DFT results

- NaZnGaBr4 in P2_1/m: r²SCAN+rVV10 shifted to the HSE06 gap E_onset (direct absorption, α = 1/μm) 4.23 eV, calculated excess of the optical onset over the energy gap 0.24 eV, E_onset (direct absorption, α = 10/μm) 4.53 eV, coefficient of direct absorption for 589 nm light 0.00 per μm, photovoltaic efficiency limit of a 0.5 μm film from direct optical transitions 0.0 %